DFT results

Calculations on VCeTlCl6 [#163] with r²SCAN+U+rVV10 yield an E_above_hull of 75 meV per atom and a calculated density of 3.71 g cm⁻³.

With r²SCAN+U, we obtain for the barium cobalt neptunium oxide BaCoNpO$_5$ [C2/c] an E_above_hull of 67 meV per atom and a calculated density of 6.58 g cm⁻³.

With r²SCAN, we obtain for the calcium copper rhodium oxide Ca$_2$CuRh$_3$O$_8$ [Cm] an E_above_hull of 69 meV per atom, an atomisation energy per atom of 4.92 eV per atom and a calculated density of 5.44 g cm⁻³.

With r²SCAN, we obtain for the strontium aluminum oxide Sr$_2$Al$_2$O$_5$ [Ima2] an E_above_hull of 52 meV per atom, an atomisation energy per atom of 5.99 eV per atom and a calculated density of 4.59 g cm⁻³.

With r²SCAN+rVV10, we obtain for the rubidium terbium yttrium sulfide Rb$_3$TbY$_2$S$_6$ [C2/m] (remark: 4f levels left out) an E_above_hull of 0.0 meV per atom and a calculated density of 4.02 g cm⁻³.

With r²SCAN+U, we obtain for ClKMoO$_5$P [P4/nmm] an E_above_hull of 0.0 meV per atom and a calculated density of 3.05 g cm⁻³.

With r²SCAN+rVV10, we obtain for Cs$_2$Li$_2$SeTe [P4mm] an E_above_hull of 14 meV per atom, an atomisation energy per atom of 2.99 eV per atom, a calculated density of 4.30 g cm⁻³ and a SOC-corrected formation energy of -1.321 eV per atom.

With r²SCAN+rVV10, we obtain for AsNa$_3$Sb$_2$Sr$_2$Yb [Amm2] an E_above_hull of 61 meV per atom, an atomisation energy per atom of 3.01 eV per atom, a calculated density of 4.73 g cm⁻³ and a SOC-corrected formation energy of -0.982 eV per atom.

Calculations on alpha-zirconium(II) iodide with r²SCAN+rVV10 yield an E_above_hull of 0.0 meV per atom, an atomisation energy per atom of 4.01 eV per atom, a calculated density of 5.94 g cm⁻³ and a SOC-corrected formation energy of -1.030 eV per atom. Experimentally, ZrI2 (phase not stated) has a formation enthalpy of -259 kJ/mol (298 K).

With r²SCAN, we obtain for the lithium strontium nickel hydride Li$_2$SrNiH$_8$ [P$\bar{3}$m1] an E_above_hull of 14 meV per atom, an atomisation energy per atom of 2.72 eV per atom and a calculated density of 2.51 g cm⁻³.

Calculations on Rb3CrF7 [P4/mbm] with r²SCAN+U yield an E_above_hull of 2 meV per atom and a calculated density of 3.87 g cm⁻³.

With r²SCAN+rVV10, we obtain for the cesium scandium protactinium selenide Cs$_2$Sc$_2$PaSe$_6$ [C2/m] an E_above_hull of 2 meV per atom, an atomisation energy per atom of 4.83 eV per atom, a calculated density of 4.95 g cm⁻³ and a SOC-corrected formation energy of -1.825 eV per atom.

With r²SCAN, we obtain for ThH2S [Pmmn] an E_above_hull of 0.0 meV per atom, an atomisation energy per atom of 4.67 eV per atom, a calculated density of 7.71 g cm⁻³ and a SOC-corrected formation energy of -1.276 eV per atom.

With r²SCAN+U+rVV10, we obtain for the cesium yttrium cobalt chloride CsYCoCl$_6$ [C2] an E_above_hull of 53 meV per atom and a calculated density of 2.81 g cm⁻³.

With r²SCAN+rVV10, we obtain for LiCuIn2Se4 [I-4] an E_above_hull of 5 meV per atom, an atomisation energy per atom of 3.51 eV per atom and a calculated density of 5.13 g cm⁻³.

Calculations on the niobium molybdenum oxide Nb$_2$MoO$_6$ [C2/m] with r²SCAN+U yield an E_above_hull of 85 meV per atom and a calculated density of 6.39 g cm⁻³.

Calculations on the thallium manganese neptunium selenide TlMnNpSe$_3$ [P2$_1$/m] with r²SCAN+rVV10 yield an E_above_hull of 33 meV per atom, an atomisation energy per atom of 4.33 eV per atom, a calculated density of 6.92 g cm⁻³ and a SOC-corrected formation energy of -1.131 eV per atom.

Calculations on the strontium tin tantalum oxide SrSnTa$_2$O$_7$ [I$\bar{4}$m2] with r²SCAN yield an E_above_hull of 126 meV per atom, an atomisation energy per atom of 6.54 eV per atom, a calculated density of 6.91 g cm⁻³ and a SOC-corrected formation energy of -2.820 eV per atom.

With r²SCAN+rVV10, we obtain for the barium plutonium sulfide Ba$_2$PuS$_6$ [P4$_2$/nmc] an E_above_hull of 0.0 meV per atom, an atomisation energy per atom of 4.74 eV per atom, a calculated density of 5.11 g cm⁻³ and a SOC-corrected formation energy of -1.781 eV per atom.

With r²SCAN+U+rVV10, we obtain for Cl$_3$I$_4$TeV$_3$ [Cm] an E_above_hull of 160 meV per atom, a calculated density of 4.60 g cm⁻³ and a SOC-corrected formation energy of -0.830 eV per atom.

Calculations on the radium phosphide RaP$_3$ [C2/m] with r²SCAN+rVV10 yield an E_above_hull of 0.0 meV per atom, an atomisation energy per atom of 3.86 eV per atom, a calculated density of 5.08 g cm⁻³ and a SOC-corrected formation energy of -0.785 eV per atom.

With r²SCAN, we obtain for the americium palladium hydride AmPdH$_3$ [Pm$\bar{3}$m] (remark: One compound that might be among its lowest competing phases, Am10Pd21 (structure by analogy, space group C2/m, with 62 atoms in its primitive cell), went uncalculated, so the energy above the hull may be too low) an E_above_hull of 0.0 meV per atom.

With r²SCAN+rVV10, we obtain for the potassium cadmium zinc chloride KCdZnCl$_5$ [C2/c] an E_above_hull of 13 meV per atom, an atomisation energy per atom of 2.97 eV per atom and a calculated density of 3.10 g cm⁻³.

With r²SCAN+rVV10, we obtain for Fr2DyAgCl6 [Fm-3m] (remark: 4f levels left out) an E_above_hull of 0.0 meV per atom, a calculated density of 5.09 g cm⁻³ and a SOC-corrected formation energy of -2.212 eV per atom.

Calculations on the gadolinium molybdenum oxide Gd$_2$Mo$_4$O$_{15}$ [P$\bar{1}$] with r²SCAN yield an E_above_hull of 0.0 meV per atom, an atomisation energy per atom of 6.07 eV per atom and a calculated density of 4.88 g cm⁻³.

Calculations on K3Cr(OH)6 [R-3c] with r²SCAN+U yield an E_above_hull of 0.0 meV per atom and a calculated density of 2.49 g cm⁻³.

With r²SCAN, we obtain for Ge$_2$MnS$_{14}$Y$_6$ [P3] an E_above_hull of 0.0 meV per atom, an atomisation energy per atom of 5.13 eV per atom and a calculated density of 4.03 g cm⁻³. As measured, Ge2MnS14Y6 (hexagonal, P63) has a density of 4.11 g/cm³ (calculated from X-ray cell).

Calculations on the magnesium manganese plutonium oxide Mg$_2$MnPuO$_6$ [R3] with r²SCAN+U yield an E_above_hull of 167 meV per atom and a calculated density of 6.59 g cm⁻³.

Calculations on Ca$_2$Ge$_7$O$_{16}$ [P$\bar{4}$b2] with r²SCAN yield an E_above_hull of 2 meV per atom, an atomisation energy per atom of 5.19 eV per atom and a calculated density of 4.66 g cm⁻³.

Calculations on AlC3NH8Cl2 [P-1] with r²SCAN+rVV10 yield an E_above_hull of 99 meV per atom, an atomisation energy per atom of 4.08 eV per atom and a calculated density of 1.56 g cm⁻³.

Calculations on NaAgCO3 [C2/c] with r²SCAN yield an E_above_hull of 7 meV per atom, an atomisation energy per atom of 4.72 eV per atom and a calculated density of 4.15 g cm⁻³.

With r²SCAN, we obtain for O$_9$P$_3$Sb [Cc] an E_above_hull of 0.0 meV per atom, an atomisation energy per atom of 5.04 eV per atom, a calculated density of 3.07 g cm⁻³ and a SOC-corrected formation energy of -2.095 eV per atom.